Q: What does r²SCAN give for monoclinic BaGaSn$_{2}$ (No. 11)?
A: The electrons per atom (filled shells, Ba 5p) is 6.0, the band centre from the Fermi level (filled shells, Ba 5p) is -14.38 eV, the electrons per atom (filled shells, Ga 4s) is 1.2, the band centre from the Fermi level (filled shells, Ga 4s) is -6.82 eV, the electrons per atom (filled shells, Ga 4p) is 2.3 and the band centre from the Fermi level (filled shells, Ga 4p) is -3.70 eV.

Task: estimate the r²SCAN result for NbNi14Cu (P4/mmm).
Answer: electrons per atom (filled shells, Nb 4d) 4.5, band centre from the Fermi level (filled shells, Nb 4d) -3.59 eV, electrons per atom (filled shells, Ni 3d) 8.8, band centre from the Fermi level (filled shells, Ni 3d) -2.19 eV, electrons per atom (filled shells, Cu 3d) 9.7 and band centre from the Fermi level (filled shells, Cu 3d) -2.82 eV

Q: What does r²SCAN+rVV10 give for Y4GaPTe2 (P2/m)?
A: The electrons per atom (filled shells, Y 4d) is 2.0, the electrons per atom (filled shells, Ga 4s) is 1.2, the band centre from the Fermi level (filled shells, Ga 4s) is -5.91 eV, the electrons per atom (filled shells, Ga 4p) is 2.5, the band centre from the Fermi level (filled shells, Ga 4p) is -1.00 eV and the electrons per atom (filled shells, P 3p) is 4.0.

Task: estimate the r²SCAN result for monoclinic Ba$_{2}$Li$_{2}$S$_{5}$U (No. 12).
Answer: electrons per atom (filled shells, Ba 5p) 6.0, band centre from the valence band top (filled shells, Ba 5p) -13.17 eV, electrons per atom (filled shells, U 6d) 2.4, electrons per atom (filled shells, U 5f) 2.9, band centre from the valence band top (filled shells, U 5f) -1.03 eV and electrons per atom (filled shells, S 3p) 5.0